Computed values

r²SCAN gives the Mössbauer signal from 193Ir nuclei in La₄Ir₃Ga intermetallic (Pmm2) a mean isomer shift against Ir metal of 2.17 mm/s.
GGA-PBEsol predicts that Hf2BSe (R3m) has an elastic Debye temperature of 393.6 K.
r²SCAN predicts that β-FeTiH (Pmma) has a magnetisation of 0.39 T and a spin polarisation at Fermi level of 29 %.
r²SCAN+U predicts that TiAmSi₃O₉ (P6̄c2) has a calculated band gap with spin-orbit coupling of 0.00 eV.
r²SCAN gives a vacancy of O next to interstitial H in α-quartz GeO2 (P3121) (remark: v_O–H_i(+3) may not be converged) a binding energy (positive if they attract) (v_O(+2) + H_i(+1) → v_O–H_i(+3)) of -0.75 eV.
r²SCAN predicts that the scandium manganese phosphide ScMnP (P6̄2m) has an electrons per atom (filled shells, Sc 3d) of 2.1, a band centre from the Fermi level (filled shells, Sc 3d) of -2.29 eV, an electrons per atom (filled shells, Mn 3d) of 5.8, a band centre from the Fermi level (filled shells, Mn 3d) of -2.45 eV, an electrons per atom (filled shells, P 3p) of 4.1 and a band centre from the Fermi level (filled shells, P 3p) of -4.18 eV.
r²SCAN predicts that the calcium palladium gold silicide Ca₂Pd₃AuSi₄ (P4̄m2) has a permittivity at 633 nm (ε1) of -8.7 and a permittivity at 633 nm (ε2) of 12.
GGA-PBEsol predicts that the titanium niobium vanadium oxide Ti₂NbVO₈ (P2/m) ((001) in-plane biaxial strain of +1.5%) has a volume of 10.8 Å³ per atom.
r²SCAN with HSE06 band edges predicts that N substituting for S in CuY₃GeS₇ (P6₃) (Wyckoff position 2b at (1/3, 2/3, 0.79)) (remark: further charges may be stable) has a zero phonon line (electron capture at charge 0) of 2.11 eV, a relaxation energy (electron capture at charge 0) of 0.38 eV, a mean phonon energy (electron capture at charge 0) of 23 meV, a lower bound on the Huang Rhys factor (electron capture at charge 0) of 16.5, a classical barrier to nonradiative capture (electron capture at charge 0) of 1.97 eV and an emission peak if radiative (electron capture at charge 0) of 1.73 eV.
r²SCAN predicts that Rb₃CaP₂O₈ (C2/m) has a magnetisation of 0.052 T.
PET-MAD-S 1.6+D3(BJ) (machine-learned potential) predicts that Cd2Hg3STe4 (Cm) (-0.8% uniaxial strain along [010]) has a volume of 32.6 Å³ per atom.
r²SCAN gives Au₈Sn₃ intermetallic (C2/m) an interband ε2 (3 eV) of 10 and an interband ε2 (5 eV) of 5.0.